{"formula": "tetragonal GePaSe", "sg": "I4/mmm, no. 139", "xc": "r2SCAN", "heat of formation [eV/atom]": -1.15}
{"formula": "orthorhombic O4Sc2Zn", "sg": "Pnma, no. 62", "xc": "r2SCAN", "shear modulus of elasticity [GPa]": 51, "modulus of elasticity [GPa]": 135}